Calculated properties

MoPt14Cu (P4/mmm); r²SCAN; bare conduction-electron plasma energy E_p: 4.54 eV; minimum unscreened plasma energy over polarizations: 3.57 eV; localised surface plasmon Q factor (−ε_1/ε_2) for 633 nm light: 0.94; fraction of incident sunlight absorbed by an opaque specimen: 22 %; visible light transmission (VLT) through a 10 nm film: 15 %; spectral width of the hyperbolic regime: 0.00 eV
(GaxY1−x)2Se3 (x = 0.75) (Cc), statistically disordered mixed crystal; r²SCAN (remark: The cell didn't keep the structure that is given, since its atoms moved up to 1.9 Å from their sites, so its values are those of a distorted form); average Ga–Se bond length: 2.43 Å; average Y–Se bond length: 2.81 Å
MgMoN2 (P63/mmc), H(i) center, in the growth that favours it most; r2SCAN with HSE06 band edges (remark: further charges may be stable); formation energy at the VBM for charge state +1: 2.64 eV; formation energy at the VBM for charge state -1: 5.17 eV
AgCuZnSiTe4 (I-4); PBEsol; G_Hill: 21.17 GPa; E_Hill: 56.22 GPa; single-crystal elastic constant C11: 72.53 GPa; single-crystal elastic constant C12: 44.13 GPa; single-crystal elastic constant C13: 46.03 GPa; single-crystal elastic constant C33: 71.96 GPa
Ba2Mg3H10 (C2/m); r²SCAN; ω_LO,max: 1412 cm⁻¹
K2Cu3US5 (Cmcm), at 300 K; r²SCAN; median v_g of heat-carrying phonons along the direction of lowest κ: 1.4 km s⁻¹; median heat-carrier lifetime in the least thermally conductive direction: 18 ps
C13H17NO3SSe2 (P-1); r2SCAN+rVV10; heat of formation: -0.20 eV/atom
Zr2AuGa3 (Cm); r²SCAN; per-atom electron population of the occupied Ga(4p) states: 2.4; centre of gravity of the occupied Ga 4p states with respect to the Fermi energy: -3.45 eV